formula & symmetry & system & functional & result \\
\hline
As$_{3}$Hf$_{2}$Si & P$\bar{4}$m2 & - & SCAN & atomic volume 17.7 Å³/atom \\
Cu$_{2}$GeLa$_{2}$Si & P4mm & on the lattice of La2Ru2GeSi & r2SCAN & intrinsic resistivity at 300 K 57.2 micro-ohm cm \\
GeSi$_{2}$Sn & I$\bar{4}$2d & - & r2SCAN & formation energy 0.10 eV atom⁻¹ \\
AlO$_{6}$SiSr$_{2}$ & Fm$\bar{3}$m & - & r2SCAN & D$_{calc}$ 5.23 g cm⁻³; E$_{hull}$ (compound itself excluded from the hull) 169 meV/atom; cohesive energy (E$_{coh}$) 5.87 eV atom⁻¹; DOS at E$_{F}$ 0.40 per eV per atom \\
GaInO$_{5}$Sr$_{2}$ & Cmc2$_{1}$ & free holes & r²SCAN with spin–orbit coupling & Seebeck coefficient at 600 K and a carrier concentration of 1e+18 cm⁻³ 788 μV/K; Seebeck coefficient at 600 K and a carrier concentration of 1e+19 cm⁻³ 589 μV/K; Seebeck coefficient at 600 K and a carrier concentration of 1e+20 cm⁻³ 391 μV/K; Seebeck coefficient at 600 K and a carrier concentration of 1e+21 cm⁻³ 194 μV/K \\
Al3Sn(BO3)4 & R32 & - & r2SCAN & single-axis rms displacement u$_{rms}$ (Al, 298 K) 0.058 Å; single-axis rms displacement u$_{rms}$ (Sn, 298 K) 0.074 Å; single-axis rms displacement u$_{rms}$ (B, 298 K) 0.063 Å; single-axis rms displacement u$_{rms}$ (O, 298 K) 0.072 Å \\
Al$_{6}$AsSb$_{5}$ & Pmm2 & - & LDA & reciprocal of the direction-averaged inverse hole effective mass 0.284 m₀ \\
2H-Se$_{2}$W & - & point defect Cr$_{\mathrm{W}}$ & r²SCAN+rVV10 with HSE06 band edges & ZPL for capture of a valence-band hole (initial charge state -1) 1.01 eV; reorganization energy for hole capture by the q = -1 defect 0.14 eV; average phonon energy ⟨ħω⟩ for hole trapping at a defect of charge -1 22 meV; lower limit of the Huang-Rhys parameter for hole capture at q = -1 6.4; classical barrier for nonradiative hole capture in charge state -1 1.37 eV; peak photon energy emitted if hole capture by the -1 charge state is radiative 0.87 eV \\
Ag$_{6}$CaIn$_{6}$ & Immm & - & r2SCAN & abs. cross section per particle volume (small sphere in water, 400–700 nm) 13 μm²/μm³; abs. cross section per particle volume (small sphere in water, 700–1350 nm) 2.9 μm²/μm³ \\
O$_{4}$Sn$_{2}$Zr & P2$_{1}$/c & - & r²SCAN+rVV10 & atomic volume 15.8 Å³/atom \\
C9H6CrO3 & P21/m & - & r²SCAN+rVV10 & C$_{11}$ 24.0 GPa; C$_{12}$ 7.8 GPa; C$_{13}$ 10.1 GPa; C$_{22}$ 25.0 GPa; C$_{23}$ 4.2 GPa; C$_{33}$ 25.5 GPa \\
zircon-type AsO$_{4}$Y & I4$_{1}$/amd & point defect O$_{\mathrm{i}}$, in the growth that favours it most & r²SCAN with HSE06 band edges & formation energy in the +2 charge state with the Fermi level at the valence band maximum 1.65 eV; formation energy in the +1 charge state with the Fermi level at the valence band maximum 1.94 eV; formation energy in the 0 charge state with the Fermi level at the valence band maximum 3.29 eV; formation energy in the -1 charge state with the Fermi level at the valence band maximum 6.43 eV; formation energy in the -2 charge state with the Fermi level at the valence band maximum 9.78 eV \\